r2SCAN+SOC run on AlGaMgTeSe₃ in P1, no. 1, electrons finished: Seebeck coefficient S at T = 300 K and doping concentration 1e+18 cm⁻³ = -394 uV/K, Seebeck coefficient S at T = 300 K and doping concentration 1e+19 cm⁻³ = -222 uV/K, Seebeck coefficient S at T = 300 K and doping concentration 1e+20 cm⁻³ = -97 uV/K, Seebeck coefficient S at T = 300 K and doping concentration 1e+21 cm⁻³ = -34 uV/K
r2SCAN+SOC run on Ba2SrS3 in P-3m1, holes finished: Seebeck coefficient S at T = 300 K and doping concentration 1e+18 cm⁻³ = 570 uV/K, Seebeck coefficient S at T = 300 K and doping concentration 1e+19 cm⁻³ = 374 uV/K, Seebeck coefficient S at T = 300 K and doping concentration 1e+20 cm⁻³ = 197 uV/K, Seebeck coefficient S at T = 300 K and doping concentration 1e+21 cm⁻³ = 93 uV/K
HSE06+SOC run on V₂O₅ in C2/m, no. 12, electrons finished: Seebeck coefficient S at T = 300 K and doping concentration 1e+18 cm⁻³ = -639 uV/K, Seebeck coefficient S at T = 300 K and doping concentration 1e+19 cm⁻³ = -441 uV/K, Seebeck coefficient S at T = 300 K and doping concentration 1e+20 cm⁻³ = -249 uV/K, Seebeck coefficient S at T = 300 K and doping concentration 1e+21 cm⁻³ = -93 uV/K
HSE06+SOC run on Zn2In2S5 in P63mc, electrons finished: Seebeck coefficient S at T = 300 K and doping concentration 1e+18 cm⁻³ = -301 uV/K, Seebeck coefficient S at T = 300 K and doping concentration 1e+19 cm⁻³ = -129 uV/K, Seebeck coefficient S at T = 300 K and doping concentration 1e+20 cm⁻³ = -29 uV/K
HSE06+SOC run on Ag₂SrSiSe₂S₂ in C2, no. 5, holes finished: Seebeck coefficient S at T = 300 K and doping concentration 1e+18 cm⁻³ = 375 uV/K, Seebeck coefficient S at T = 300 K and doping concentration 1e+19 cm⁻³ = 187 uV/K, Seebeck coefficient S at T = 300 K and doping concentration 1e+20 cm⁻³ = 57 uV/K
r2SCAN+SOC run on SnNa₄O₃ in Cc, no. 9, electrons finished: Seebeck coefficient S at T = 300 K and doping concentration 1e+18 cm⁻³ = -583 uV/K, Seebeck coefficient S at T = 300 K and doping concentration 1e+19 cm⁻³ = -385 uV/K, Seebeck coefficient S at T = 300 K and doping concentration 1e+20 cm⁻³ = -188 uV/K, Seebeck coefficient S at T = 300 K and doping concentration 1e+21 cm⁻³ = -40 uV/K
HSE06+SOC run on ordered Hg₀.₅Cd₀.₅Te in Cm, no. 8, holes finished: Seebeck coefficient S at T = 300 K and doping concentration 1e+18 cm⁻³ = 421 uV/K, Seebeck coefficient S at T = 300 K and doping concentration 1e+19 cm⁻³ = 242 uV/K, Seebeck coefficient S at T = 300 K and doping concentration 1e+20 cm⁻³ = 100 uV/K, Seebeck coefficient S at T = 300 K and doping concentration 1e+21 cm⁻³ = 27 uV/K
HSE06+SOC run on akimotoite (MgSiO₃), electrons finished: Seebeck coefficient S at T = 300 K and doping concentration 1e+18 cm⁻³ = -375 uV/K, Seebeck coefficient S at T = 300 K and doping concentration 1e+19 cm⁻³ = -187 uV/K, Seebeck coefficient S at T = 300 K and doping concentration 1e+20 cm⁻³ = -55 uV/K
HSE06+SOC run on C₇H₇MgNO₆ in C2/c, no. 15, electrons finished: Seebeck coefficient S at T = 300 K and doping concentration 1e+18 cm⁻³ = -672 uV/K, Seebeck coefficient S at T = 300 K and doping concentration 1e+19 cm⁻³ = -474 uV/K, Seebeck coefficient S at T = 300 K and doping concentration 1e+20 cm⁻³ = -280 uV/K, Seebeck coefficient S at T = 300 K and doping concentration 1e+21 cm⁻³ = -113 uV/K
r2SCAN+SOC run on α-BeI2 in Ibam, electrons finished: Seebeck coefficient S at T = 300 K and doping concentration 1e+18 cm⁻³ = -531 uV/K, Seebeck coefficient S at T = 300 K and doping concentration 1e+19 cm⁻³ = -334 uV/K, Seebeck coefficient S at T = 300 K and doping concentration 1e+20 cm⁻³ = -146 uV/K, Seebeck coefficient S at T = 300 K and doping concentration 1e+21 cm⁻³ = -39 uV/K
HSE06+SOC run on BiMg2ScO6 in R3, electrons finished: Seebeck coefficient S at T = 300 K and doping concentration 1e+18 cm⁻³ = -424 uV/K, Seebeck coefficient S at T = 300 K and doping concentration 1e+19 cm⁻³ = -232 uV/K, Seebeck coefficient S at T = 300 K and doping concentration 1e+20 cm⁻³ = -81 uV/K, Seebeck coefficient S at T = 300 K and doping concentration 1e+21 cm⁻³ = -27 uV/K
HSE06+SOC run on Ag₃Ca₂AsO₆ in C2/m, no. 12, holes finished: Seebeck coefficient S at T = 300 K and doping concentration 1e+18 cm⁻³ = 578 uV/K, Seebeck coefficient S at T = 300 K and doping concentration 1e+19 cm⁻³ = 381 uV/K, Seebeck coefficient S at T = 300 K and doping concentration 1e+20 cm⁻³ = 195 uV/K, Seebeck coefficient S at T = 300 K and doping concentration 1e+21 cm⁻³ = 85 uV/K
HSE06+SOC run on AlNaSe₂ in I4/mcm, no. 140, holes finished: Seebeck coefficient S at T = 300 K and doping concentration 1e+18 cm⁻³ = 595 uV/K, Seebeck coefficient S at T = 300 K and doping concentration 1e+19 cm⁻³ = 399 uV/K, Seebeck coefficient S at T = 300 K and doping concentration 1e+20 cm⁻³ = 218 uV/K, Seebeck coefficient S at T = 300 K and doping concentration 1e+21 cm⁻³ = 73 uV/K
r2SCAN+SOC run on Ag₃GeF₇ in Cm, no. 8, electrons finished: Seebeck coefficient S at T = 300 K and doping concentration 1e+18 cm⁻³ = -425 uV/K, Seebeck coefficient S at T = 300 K and doping concentration 1e+19 cm⁻³ = -232 uV/K, Seebeck coefficient S at T = 300 K and doping concentration 1e+20 cm⁻³ = -79 uV/K
HSE06+SOC run on Ti₂HfBa₃O₉ in P3̄m1, no. 164, holes finished: Seebeck coefficient S at T = 300 K and doping concentration 1e+18 cm⁻³ = 740 uV/K, Seebeck coefficient S at T = 300 K and doping concentration 1e+19 cm⁻³ = 541 uV/K, Seebeck coefficient S at T = 300 K and doping concentration 1e+20 cm⁻³ = 345 uV/K, Seebeck coefficient S at T = 300 K and doping concentration 1e+21 cm⁻³ = 161 uV/K
HSE06+SOC run on Ca2Bi2Se5 in P-3m1, holes finished: Seebeck coefficient S at T = 300 K and doping concentration 1e+18 cm⁻³ = 402 uV/K, Seebeck coefficient S at T = 300 K and doping concentration 1e+19 cm⁻³ = 216 uV/K, Seebeck coefficient S at T = 300 K and doping concentration 1e+20 cm⁻³ = 76 uV/K
HSE06+SOC run on Ba3MoO6 in C2/m, holes finished: Seebeck coefficient S at T = 300 K and doping concentration 1e+18 cm⁻³ = 575 uV/K, Seebeck coefficient S at T = 300 K and doping concentration 1e+19 cm⁻³ = 378 uV/K, Seebeck coefficient S at T = 300 K and doping concentration 1e+20 cm⁻³ = 190 uV/K, Seebeck coefficient S at T = 300 K and doping concentration 1e+21 cm⁻³ = 73 uV/K
r2SCAN+SOC run on Mg4GeSi in P4/mmm, electrons (remark: The undoped crystal's own electrons and holes change the coefficient by 10 μV/K or more up to 10¹⁹ per cm³ at 600 K and up to 10¹⁹ at 900 K, and the second set's often at heavier doping and lower temperature too. Those values hang on the gap, and on giving electrons and holes the same relaxation time. r2SCAN usually makes a gap too narrow. HSE06 gives these bands a gap of 0.39 eV) finished: Seebeck coefficient S at T = 300 K and doping concentration 1e+18 cm⁻³ = -329 uV/K, Seebeck coefficient S at T = 300 K and doping concentration 1e+19 cm⁻³ = -160 uV/K, Seebeck coefficient S at T = 300 K and doping concentration 1e+20 cm⁻³ = -70 uV/K
HSE06+SOC run on Cd₂MgO₃ in P3̄m1, no. 164, holes finished: Seebeck coefficient S at T = 300 K and doping concentration 1e+18 cm⁻³ = 776 uV/K, Seebeck coefficient S at T = 300 K and doping concentration 1e+19 cm⁻³ = 578 uV/K, Seebeck coefficient S at T = 300 K and doping concentration 1e+20 cm⁻³ = 380 uV/K, Seebeck coefficient S at T = 300 K and doping concentration 1e+21 cm⁻³ = 187 uV/K
r2SCAN+SOC run on β-Ge₃N₄ in P6₃/m, no. 176, holes finished: Seebeck coefficient S at T = 300 K and doping concentration 1e+18 cm⁻³ = 713 uV/K, Seebeck coefficient S at T = 300 K and doping concentration 1e+19 cm⁻³ = 514 uV/K, Seebeck coefficient S at T = 300 K and doping concentration 1e+20 cm⁻³ = 316 uV/K, Seebeck coefficient S at T = 300 K and doping concentration 1e+21 cm⁻³ = 122 uV/K
r2SCAN+SOC run on KAlB₄H₁₆ in Fddd, no. 70, electrons finished: Seebeck coefficient S at T = 300 K and doping concentration 1e+18 cm⁻³ = -625 uV/K, Seebeck coefficient S at T = 300 K and doping concentration 1e+19 cm⁻³ = -427 uV/K, Seebeck coefficient S at T = 300 K and doping concentration 1e+20 cm⁻³ = -236 uV/K, Seebeck coefficient S at T = 300 K and doping concentration 1e+21 cm⁻³ = -85 uV/K
HSE06+SOC run on TeO₂ in P1̄, no. 2, holes finished: Seebeck coefficient S at T = 300 K and doping concentration 1e+18 cm⁻³ = 716 uV/K, Seebeck coefficient S at T = 300 K and doping concentration 1e+19 cm⁻³ = 518 uV/K, Seebeck coefficient S at T = 300 K and doping concentration 1e+20 cm⁻³ = 322 uV/K, Seebeck coefficient S at T = 300 K and doping concentration 1e+21 cm⁻³ = 139 uV/K
r2SCAN+SOC run on Hg₃Bi₂S₂Cl₈ in C2/m, no. 12, electrons finished: Seebeck coefficient S at T = 300 K and doping concentration 1e+18 cm⁻³ = -635 uV/K, Seebeck coefficient S at T = 300 K and doping concentration 1e+19 cm⁻³ = -437 uV/K, Seebeck coefficient S at T = 300 K and doping concentration 1e+20 cm⁻³ = -243 uV/K, Seebeck coefficient S at T = 300 K and doping concentration 1e+21 cm⁻³ = -65 uV/K
r2SCAN+SOC run on VYO₄ in I4₁/amd, no. 141, holes finished: Seebeck coefficient S at T = 300 K and doping concentration 1e+18 cm⁻³ = 714 uV/K, Seebeck coefficient S at T = 300 K and doping concentration 1e+19 cm⁻³ = 516 uV/K, Seebeck coefficient S at T = 300 K and doping concentration 1e+20 cm⁻³ = 320 uV/K, Seebeck coefficient S at T = 300 K and doping concentration 1e+21 cm⁻³ = 142 uV/K
r2SCAN+SOC run on high cristobalite (SiO₂), holes finished: Seebeck coefficient S at T = 300 K and doping concentration 1e+18 cm⁻³ = 761 uV/K, Seebeck coefficient S at T = 300 K and doping concentration 1e+19 cm⁻³ = 562 uV/K, Seebeck coefficient S at T = 300 K and doping concentration 1e+20 cm⁻³ = 364 uV/K, Seebeck coefficient S at T = 300 K and doping concentration 1e+21 cm⁻³ = 166 uV/K
HSE06+SOC run on RbGeCl₃ in P2₁/m, no. 11, electrons finished: Seebeck coefficient S at T = 300 K and doping concentration 1e+18 cm⁻³ = -605 uV/K, Seebeck coefficient S at T = 300 K and doping concentration 1e+19 cm⁻³ = -408 uV/K, Seebeck coefficient S at T = 300 K and doping concentration 1e+20 cm⁻³ = -220 uV/K, Seebeck coefficient S at T = 300 K and doping concentration 1e+21 cm⁻³ = -99 uV/K
r2SCAN+SOC run on Sr(OH)Cl·4H₂O in P1̄, no. 2, electrons finished: Seebeck coefficient S at T = 300 K and doping concentration 1e+18 cm⁻³ = -408 uV/K, Seebeck coefficient S at T = 300 K and doping concentration 1e+19 cm⁻³ = -217 uV/K, Seebeck coefficient S at T = 300 K and doping concentration 1e+20 cm⁻³ = -71 uV/K
r2SCAN+SOC run on Pt₂Pr in Fd3̄m, no. 227, holes (remark: The undoped crystal's own electrons and holes change the coefficient by 10 μV/K or more up to 10²¹ per cm³ at 300 K, up to 10²¹ at 600 K and up to 10²¹ at 900 K, and the second set's often at heavier doping and lower temperature too. Those values hang on the overlap, and on giving electrons and holes the same relaxation time) finished: Seebeck coefficient S at T = 300 K and doping concentration 1e+18 cm⁻³ = 20 uV/K, Seebeck coefficient S at T = 300 K and doping concentration 1e+19 cm⁻³ = 20 uV/K, Seebeck coefficient S at T = 300 K and doping concentration 1e+20 cm⁻³ = 20 uV/K, Seebeck coefficient S at T = 300 K and doping concentration 1e+21 cm⁻³ = 18 uV/K
r2SCAN+SOC run on HgMg₂S₃ in Fdd2, no. 43, holes finished: Seebeck coefficient S at T = 300 K and doping concentration 1e+18 cm⁻³ = 622 uV/K, Seebeck coefficient S at T = 300 K and doping concentration 1e+19 cm⁻³ = 425 uV/K, Seebeck coefficient S at T = 300 K and doping concentration 1e+20 cm⁻³ = 234 uV/K, Seebeck coefficient S at T = 300 K and doping concentration 1e+21 cm⁻³ = 84 uV/K
r2SCAN+SOC run on Ba5SrO6 in C2/m, electrons finished: Seebeck coefficient S at T = 300 K and doping concentration 1e+18 cm⁻³ = -516 uV/K, Seebeck coefficient S at T = 300 K and doping concentration 1e+19 cm⁻³ = -320 uV/K, Seebeck coefficient S at T = 300 K and doping concentration 1e+20 cm⁻³ = -141 uV/K, Seebeck coefficient S at T = 300 K and doping concentration 1e+21 cm⁻³ = -34 uV/K
HSE06+SOC run on Ti₂Y₂O₇ in Cmc2₁, no. 36, holes (remark: The holes are so heavy that they may hop rather than move in bands, which the calculation assumes) finished: Seebeck coefficient S at T = 300 K and doping concentration 1e+18 cm⁻³ = 752 uV/K, Seebeck coefficient S at T = 300 K and doping concentration 1e+19 cm⁻³ = 554 uV/K, Seebeck coefficient S at T = 300 K and doping concentration 1e+20 cm⁻³ = 357 uV/K, Seebeck coefficient S at T = 300 K and doping concentration 1e+21 cm⁻³ = 174 uV/K
HSE06+SOC run on Na₃NpO₆H₂ in Fdd2, no. 43, electrons (remark: The electrons are so heavy that they may hop rather than move in bands, which the calculation assumes) finished: Seebeck coefficient S at T = 300 K and doping concentration 1e+18 cm⁻³ = -812 uV/K, Seebeck coefficient S at T = 300 K and doping concentration 1e+19 cm⁻³ = -614 uV/K, Seebeck coefficient S at T = 300 K and doping concentration 1e+20 cm⁻³ = -414 uV/K, Seebeck coefficient S at T = 300 K and doping concentration 1e+21 cm⁻³ = -210 uV/K